First-principles data

compound  space group  functional  λ_dip (reflectance) [nm]  reflectance at the dip [%]
Sc12Cu6Sn  Im-3  r2SCAN  400  32
Ta3Pd2  I4/mmm, no. 139  r2SCAN  480  50
BaAuGe2  Cmcm, no. 63  r2SCAN  420  34
La2PdAgZn4  Amm2, no. 38  r2SCAN  630  56
CaInP  P4/nmm, no. 129  r2SCAN+rVV10  400  30
La2MgSi2  P4/mbm, no. 127  r2SCAN  400  46
ScZrAs  P4/nmm  r2SCAN  570  37
Ba3AlSb2O9  P-3m1, no. 164  r2SCAN  480  8
HfRh4Ga3  P4/mmm, no. 123  r2SCAN  730  44
YAgZn17  R3m, no. 160  r2SCAN  610  67
Pt4CuAl3  I4/mmm, no. 139  r2SCAN  490  45
W2RhIr  Pmmm, no. 47  r2SCAN  390  56
Sc2Pd3Zn2  C2/m  r2SCAN  390  33
YOsGeSi  P21/m, no. 11  r2SCAN  570  39
SrCuGe  I41md, no. 109  r2SCAN  390  24
Y4NiIr3  Pmmm, no. 47  r2SCAN  490  36